Simulation summary

crystal  theory  E_coh (AFQMC) [eV per atom]  proportion of the cohesion energy arising from correlation effects [%]
beta-trilithium nitride  AFQMC on cohesion (with the RPA's size correction)  2.90  50